Simulation summary

crystal & space group & theory & remark & result \\
\hline
rhombohedral BiSnI2 & R-3m & DFT (r2SCAN) & - & total magnetic moment 0.00 μB/formula unit \\
cubic Ru11Si5 & Pm-3m & MS-PBEl & another spin order may be lower & total spin moment per formula unit 2.92 μB \\
GeV(BO3)2 & R-3 & r²SCAN+U & - & net moment per formula unit 0.00 μB \\
monoclinic Fe2VS4 & Cc & r²SCAN+rVV10 & - & magnetic moment 0.00 μB per formula unit \\
monoclinic Li4CrTiO6 & C2 & r²SCAN+U & the magnetic order is undecided & M_tot per f.u. 2.00 μB \\
NaTl3Tc2O8 & C2/m & DFT (r2SCAN) & - & magnetic moment 2.00 μB/formula unit \\
Co3Se4 & C2/m & DFT (r2SCAN) & - & net magnetic moment 0.00 μB/formula unit \\
monoclinic CaMg11Zn12Se24 & Pm & HSEsol & - & magnetic moment 0.00 μB/formula unit \\
Cr4CoAlB4 & Pmm2 & DFT (r2SCAN) & the magnetic order is undecided & total spin moment 2.21 μB/formula unit \\
tetragonal TlCo6InO8 & I4/m & PBE+U & - & total spin moment 0.00 μB per formula unit \\
orthorhombic NiI2 (nickel iodide) & Pnma & r²SCAN+rVV10 & - & net magnetic moment 0.00 μB per formula unit \\
hexagonal LiBa2CuAs2 & P-6m2 & DFT (r2SCAN) & - & total magnetic moment per formula unit 0.00 μB \\